{"compound": "Ge1 Si3 Ti2", "space_group": "#20", "system": "Ge 3d core level, reference: germanium, in space group 227", "method": "r2SCAN", "electron binding energy with the Fermi level taken as zero [eV]": 28.63, "binding energy shift ΔE_B [eV]": -0.73, "initial-state contribution to the binding energy shift [eV]": -0.40, "final-state relaxation component of ΔBE [eV]": -0.32}
{"compound": "tantalum tetratelluride", "space_group": "#124", "system": "Ta 4f core level, reference: tantalum, in space group 229", "method": "r2SCAN", "electron binding energy with the Fermi level taken as zero [eV]": 23.51, "binding energy shift ΔE_B [eV]": 1.91, "initial-state contribution to the binding energy shift [eV]": 2.00, "final-state relaxation component of ΔBE [eV]": -0.09}
{"compound": "Ni3Sn", "space_group": "P63/mmc", "system": "Ni 2p core level, reference: NiAl, in space group 221", "method": "r2SCAN", "electron binding energy with the Fermi level taken as zero [eV]": 852.11, "binding energy shift ΔE_B [eV]": -0.69, "initial-state contribution to the binding energy shift [eV]": -0.45, "final-state relaxation component of ΔBE [eV]": -0.24}
{"compound": "TiS", "space_group": "P-6m2", "system": "S 2p core level, reference: 2H-TaS2, in space group 194", "method": "r2SCAN", "electron binding energy with the Fermi level taken as zero [eV]": 162.65, "binding energy shift ΔE_B [eV]": 1.84, "initial-state contribution to the binding energy shift [eV]": 1.58, "final-state relaxation component of ΔBE [eV]": 0.25}
{"compound": "ζ-dimanganese nitride", "system": "N 1s core level, reference: TiN, in space group 225", "method": "r2SCAN", "electron binding energy with the Fermi level taken as zero [eV]": 397.21, "binding energy shift ΔE_B [eV]": 0.04, "initial-state contribution to the binding energy shift [eV]": 0.20, "final-state relaxation component of ΔBE [eV]": -0.16}